First-principles data

Q: What does r2SCAN give for ScZr2Ni9 [R-3m]?
A: The distance to the convex hull is 52 meV/atom, the crystal binding energy relative to isolated atoms is 5.16 eV per atom, the density of states at the Fermi level is 0.86 per eV per atom, the bare Sommerfeld coefficient is 24.5 mJ/(mol K²) and the ρ is 8.03 g/cc.

Q: What does r2SCAN give for BaZnSn2 [Cmcm]?
A: The distance to the convex hull is 15 meV/atom, the crystal binding energy relative to isolated atoms is 3.05 eV per atom, the density of states at the Fermi level is 0.25 per eV per atom, the bare Sommerfeld coefficient is 2.36 mJ/(mol K²), the ρ is 6.27 g/cc and the heat of formation with spin-orbit effects included is -0.539 eV per atom.

Q: What does r2SCAN, quasi-harmonic to first order, at constant pressure, with the electrons' part, if any give for Pt2HfO6 [Pmn2_1]?
A: The r2SCAN-calculated heat capacity Cp at 300 K is 163.8 J/(mol K).

Task: estimate the r2SCAN+rVV10 result for NaCl-type CaTe.
Answer: phonon entropy at 50 K 11.0 J/(mol K), phonon entropy at 100 K 31.4 J/(mol K), phonon entropy at 200 K 61.0 J/(mol K), phonon entropy at 298 K 79.8 J/(mol K), phonon entropy at 600 K 114.2 J/(mol K) and phonon entropy at 1000 K 139.4 J/(mol K)
Experiment gives it a standard entropy of 80.8 J/(mol K) (298 K).

Task: estimate the PBEsol+DMFT result for Fe7Ni3 [C2/m].
Answer: Sommerfeld parameter γ 196.4 mJ/(mol K²)

Q: What does r2SCAN give for Ca2Pt6P [C2/m]?
A: The distance to the convex hull is 61 meV/atom, the crystal binding energy relative to isolated atoms is 5.47 eV per atom, the density of states at the Fermi level is 0.40 per eV per atom, the bare Sommerfeld coefficient is 8.55 mJ/(mol K²), the ρ is 13.57 g/cc and the heat of formation with spin-orbit effects included is -0.803 eV per atom.

Task: estimate the r2SCAN result for ordered PdSe0.5S0.5 [P-4m2].
Answer: distance to the convex hull 35 meV/atom, crystal binding energy relative to isolated atoms 3.82 eV per atom, density of states at the Fermi level 0.15 per eV per atom, bare Sommerfeld coefficient 0.70 mJ/(mol K²) and ρ 6.62 g/cc

Q: What does r2SCAN+rVV10 give for CaCuBi2 [P4/nmm]?
A: The distance to the convex hull is 74 meV/atom, the crystal binding energy relative to isolated atoms is 3.27 eV per atom, the density of states at the Fermi level is 0.39 per eV per atom, the bare Sommerfeld coefficient is 3.64 mJ/(mol K²), the ρ is 8.57 g/cc and the heat of formation with spin-orbit effects included is -0.410 eV per atom.

Q: What does r2SCAN, harmonic, at constant volume give for Lu2UO6 [P42/mnm]?
A: The r2SCAN harmonic phonon heat capacity at 298 K is 180.9 J/(mol K).

Q: What does PBEsol+DMFT give for Ta2NbAsN2 [Amm2]?
A: The Sommerfeld parameter γ is 0.768 mJ/(mol K²).

Task: estimate the r2SCAN result for Sr2RhAuAl4 [Amm2].
Answer: distance to the convex hull 30 meV/atom, crystal binding energy relative to isolated atoms 3.99 eV per atom, density of states at the Fermi level 0.43 per eV per atom, bare Sommerfeld coefficient 8.16 mJ/(mol K²), ρ 5.34 g/cc and heat of formation with spin-orbit effects included -0.654 eV per atom

Task: estimate the PBEsol+DMFT result for Fe6GaGe [P-6m2].
Answer: Sommerfeld parameter γ 229.76 mJ/(mol K²)

Q: What does r2SCAN give for CaCoZn11 [C2/m]?
A: The distance to the convex hull is 50 meV/atom, the crystal binding energy relative to isolated atoms is 1.91 eV per atom, the density of states at the Fermi level is 0.35 per eV per atom, the bare Sommerfeld coefficient is 10.7 mJ/(mol K²) and the ρ is 6.99 g/cc.

Q: What does r2SCAN give for BaMnCuAs2 [I-4m2]?
A: The distance to the convex hull is 4 meV/atom, the crystal binding energy relative to isolated atoms is 3.78 eV per atom, the density of states at the Fermi level is 0.25 per eV per atom, the bare Sommerfeld coefficient is 3.00 mJ/(mol K²) and the ρ is 6.09 g/cc.

Task: estimate the PBEsol+DMFT result for TiIr2Ga [P4/mmm].
Answer: Sommerfeld parameter γ 4.840 mJ/(mol K²)

Q: What does r2SCAN+U give for delafossite EuCuO2?
A: The distance to the convex hull is 0.0 meV/atom, the density of states at the Fermi level is 0.12 per eV per atom, the bare Sommerfeld coefficient is 1.16 mJ/(mol K²) and the ρ is 6.29 g/cc.